Simulation summary

| compound | theory | result |
|---|---|---|
| Pb (111)/Hf-ended orthorhombic perovskite-type SrHfO₃ (010) interface | r2SCAN+rVV10 with HSE06 band edges | Schottky barrier height for electrons 2.47 eV |
| tetragonal Ca₄As₂O (103)/trigonal MgAl₂C₂ (0001) | r2SCAN+rVV10 | ideal work of separation (W_sep) 0.94 J/m2; minimum atom–atom distance between film and substrate 2.46 Å; interfacial dipole 0.38 eV |